{"formula": "P-3m1 Sb2Te(0001) on P63/mmc MoS2(0001)", "xc": "r2SCAN+rVV10", "shortest interfacial contact distance [Å]": 3.55, "interface dipole potential [eV]": -0.481}
{"formula": "rhombohedral LaAlO3(01-12) covered by tetragonal ZrSiS(001)", "xc": "r2SCAN+rVV10", "shortest interfacial contact distance [Å]": 2.86}
{"formula": "Fm-3m HfC(100) on Cmmm Ta5B6(010)", "xc": "r2SCAN+rVV10", "shortest interfacial contact distance [Å]": 2.20}
{"formula": "fluorite CaF2(111) covered by cubic LaPd3(111)", "xc": "r2SCAN+rVV10", "shortest interfacial contact distance [Å]": 2.46, "interface dipole potential [eV]": 0.56}
{"formula": "monoclinic MnPS3(001) covered by cubic TiC(100)", "xc": "r2SCAN+rVV10", "shortest interfacial contact distance [Å]": 2.91, "interface dipole potential [eV]": 0.32}
{"formula": "Pm-3m NbIr3(111) on R3m MoS2(0001)", "xc": "r2SCAN+rVV10", "shortest interfacial contact distance [Å]": 2.34, "interface dipole potential [eV]": 0.537}
{"formula": "orthorhombic HfGeTe4(010) covered by tetragonal TiAl3(001)", "xc": "r2SCAN+rVV10", "shortest interfacial contact distance [Å]": 2.63, "interface dipole potential [eV]": 0.0618}
{"formula": "cubic AlP(110) covered by CsCl-type ThTe(110)", "xc": "r2SCAN+rVV10", "shortest interfacial contact distance [Å]": 2.79, "interface dipole potential [eV]": -1.53}